Simulation summary

| Formula | Symmetry | Functional | Result |
|---|---|---|---|
| Ag<sub>6</sub>In<sub>3</sub>Ga<sub>2</sub> | P-1 | r2SCAN | energy above hull 67 meV/atom; cohesive energy 2.71 eV/atom; states at Fermi level 0.27 per eV per atom; unenhanced Sommerfeld coefficient 6.9 mJ/(mol K²); density 8.62 g/cm³ |
| Y<sub>3</sub>Ni<sub>2</sub>In<sub>3</sub> | P-62m | r2SCAN | energy above hull 48 meV/atom; cohesive energy 4.14 eV/atom; states at Fermi level 0.64 per eV per atom; unenhanced Sommerfeld coefficient 12.08 mJ/(mol K²); density 6.87 g/cm³ |
| Ir<sub>4</sub>Co<sub>5</sub>Ni | P-6m2 | PBEsol+DMFT | electronic heat capacity coefficient γ 122.2 mJ/(mol K²) |
| Sr<sub>2</sub>OsH<sub>6</sub> | Fm-3m | r2SCAN | isochoric heat capacity (50 K) 32.4 J/(mol K); isochoric heat capacity (100 K) 59.4 J/(mol K); isochoric heat capacity (200 K) 86.4 J/(mol K); isochoric heat capacity (298 K) 111.6 J/(mol K); isochoric heat capacity (600 K) 164.7 J/(mol K); isochoric heat capacity (1000 K) 195.3 J/(mol K) |
| HoRh<sub>3</sub>B | Pm-3m | r2SCAN | energy above hull 0.0 meV/atom; states at Fermi level 0.62 per eV per atom; unenhanced Sommerfeld coefficient 7.25 mJ/(mol K²); density 11.18 g/cm³; net moment without 4f moments 0.50 μB per formula unit |
| Mg<sub>6</sub>Cu<sub>2</sub>In | Immm | r2SCAN | energy above hull 22 meV/atom; cohesive energy 2.36 eV/atom; states at Fermi level 0.31 per eV per atom; unenhanced Sommerfeld coefficient 6.48 mJ/(mol K²); density 3.63 g/cm³ |
| Ti<sub>3</sub>Pt<sub>4</sub> | I4/mmm | PBEsol+DMFT | electronic heat capacity coefficient γ 12.334 mJ/(mol K²) |
| La<sub>7</sub>Sb | Fm-3m | r2SCAN | energy above hull 83 meV/atom; cohesive energy 4.08 eV/atom; states at Fermi level 0.97 per eV per atom; unenhanced Sommerfeld coefficient 18.24 mJ/(mol K²); density 6.81 g/cm³; formation energy with spin-orbit coupling -0.322 eV/atom |
| CsCl-type RhIn | Pm-3m | PBEsol+DMFT | electronic heat capacity coefficient γ 4.502 mJ/(mol K²) |
| Zr<sub>3</sub>Cu | Cmcm | r2SCAN | energy above hull 44 meV/atom; cohesive energy 5.29 eV/atom; states at Fermi level 1.11 per eV per atom; unenhanced Sommerfeld coefficient 10.52 mJ/(mol K²); density 6.85 g/cm³ |
| ordered ScAs<sub>0.8</sub>P<sub>0.2</sub> | I4/m | r2SCAN | energy above hull 4 meV/atom; cohesive energy 5.11 eV/atom; states at Fermi level 0.11 per eV per atom; unenhanced Sommerfeld coefficient 0.50 mJ/(mol K²); density 4.57 g/cm³ |
| Ta<sub>3</sub>VO<sub>8</sub> | Cm | r2SCAN | energy above hull 92 meV/atom; cohesive energy 7.13 eV/atom; states at Fermi level 0.07 per eV per atom; unenhanced Sommerfeld coefficient 2.0 mJ/(mol K²); density 7.64 g/cm³; formation energy with spin-orbit coupling -2.857 eV/atom |